Task: estimate the HISS result for Y4Pt3Pd (P4/mmm).
Answer: cell volume V (Z = 1) 169.4 Å³

Task: estimate the LAK result for B2PSb (R3m).
Answer: cell volume V (hexagonal axes) 182.8 Å³, number of atoms in the cell 12 and volume per atom 15.23 Å³

Task: estimate the SevenNet-0+D3(BJ) (machine-learned potential) result for ZrHfS3Se (Pm).
Answer: cell volume V 133.3 Å³, number of atoms in the cell 6 and volume per atom 22.21 Å³

Task: estimate the r2SCAN result for Al8Cu3CoRu4 (Amm2).
Answer: cell volume V 413.6 Å³ and number of atoms in the cell 32

Q: What does PBE give for HfGePbO6 (P2)?
A: The cell volume V is 199.3 Å³ and the number of atoms in the cell is 9.

Q: What does r2SCAN give for Tl2GeSeTe (P21/m)?
A: The cell volume V is 317.6 Å³ and the number of atoms in the cell is 10.

Task: estimate the PBE0+SOC result for BiGa2AgTe2 (I-4m2).
Answer: cell volume V 377.2 Å³ and number of formula units Z 2

Task: estimate the r2SCAN result for CrNbB (Pnma).
Answer: cell volume V (12 atoms) 137.3 Å³ and volume per atom 11.44 Å³

Task: estimate the rVV10 result for zirconium diselenide (P63/mmc).
Answer: cell volume V 157.0 Å³ and number of formula units Z 2

Task: estimate the PBE result for Cs3AlF6 (Fm-3m).
Answer: cell volume V 837.6 Å³, number of atoms in the cell 40 and volume per atom 20.94 Å³

Q: What does r²SCAN+D3(BJ)-ATM give for TaNbMoS5Se (P1)?
A: The cell volume V (9 atoms) is 175.2 Å³.

Q: What does r²SCAN+rVV10 give for Li2GeSiO5 (Cm)?
A: The cell volume V is 247.5 Å³ and the number of formula units Z is 2.

Q: What does r2SCAN give for WCoN2 (P63/mmc)?
A: The cell volume V (Z = 2) is 77.52 Å³.

Task: estimate the r²SCAN+rVV10 result for CaSrN (C2/m).
Answer: cell volume V 318.0 Å³ and number of atoms in the cell 12

Q: What does r2SCAN give for Cu3Y4O4S4 (I-42m)?
A: The cell volume V is 476.7 Å³ and the number of formula units Z is 2.

Task: estimate the r2SCAN result for Bi2CuS4 (C2/m).
Answer: cell volume V 636.7 Å³ and number of formula units Z 4

Q: What does PBEsol give for Bi3Ru2Co4Mn3 (Imm2)?
A: The cell volume V (Z = 2) is 349.4 Å³.

Task: estimate the PBE result for ZnCo3Si5 (P3m1).
Answer: cell volume V (Z = 1) 119.8 Å³

Task: estimate the AM05 result for platinum (Fm-3m).
Answer: cell volume V (4 atoms) 59.72 Å³ and volume per atom 14.93 Å³

Task: estimate the r²SCANh+SOC result for CsGeFBr2 (P21/m).
Answer: cell volume V 301.7 Å³ and number of formula units Z 2

Task: estimate the r2SCAN result for LuIr3 (Pm-3m).
Answer: cell volume V 63.52 Å³ and number of atoms in the cell 4

Task: estimate the PET-OMat-S (machine-learned potential) result for PdIr3Ce2Si4 (P-4m2).
Answer: cell volume V (Z = 1) 173.5 Å³

Task: estimate the optB86b-vdW result for SrTl2Te2 (R-3m).
Answer: cell volume V (hexagonal axes) 545.9 Å³ and number of atoms in the cell 15

Q: What does PET-OMat-S (machine-learned potential) give for cesium iodate (R3m)?
A: The cell volume V (hexagonal axes) is 329.1 Å³, the number of formula units Z is 3 and the volume per atom is 21.94 Å³.

Task: estimate the r2SCAN result for Pt2NiSc3 (P-3m1).
Answer: cell volume V (Z = 1) 102.5 Å³

Task: estimate the PBE result for orthorhombic beryllium silicon nitride.
Answer: cell volume V (Z = 4) 135.7 Å³

Task: estimate the r2SCAN result for Zn2PI (Pna21).
Answer: cell volume V 413.8 Å³ and number of atoms in the cell 16

Q: What does PET-OMAD-S (machine-learned potential) give for AuZn5Rh4Y6 (Amm2)?
A: The cell volume V (32 atoms) is 632.5 Å³ and the volume per atom is 19.77 Å³.

Q: What does LDA give for CoNiSi2 (Pmm2)?
A: The cell volume V is 43.17 Å³, the number of formula units Z is 1 and the volume per atom is 10.79 Å³.

Q: What does rev-vdW-DF2 give for SnPbSe2 (P-1)?
A: The cell volume V (16 atoms) is 444.6 Å³.

Q: What does PBEsol give for TiPt2Cu (I4/mmm)?
A: The cell volume V (Z = 2) is 112.0 Å³.

Q: What does r²SCAN+rVV10 give for KNaTiO3 (C2/c)?
A: The cell volume V is 336.2 Å³ and the number of atoms in the cell is 24.